According to PBEsol on HSE06 bands, n-type carriers in monoclinic hafnium oxide has an energy of the highest-frequency phonon mode of 98 meV.
According to r²SCAN+rVV10 with HSE06 band edges, Fm-3m TiN(100) on I4/mmm BaO2(001) (remark: this method failed a lab check: a barrier's change between two metals on one substrate) has a Schottky barrier height for electrons of 1.17 eV and a Schottky barrier height for holes of 2.69 eV.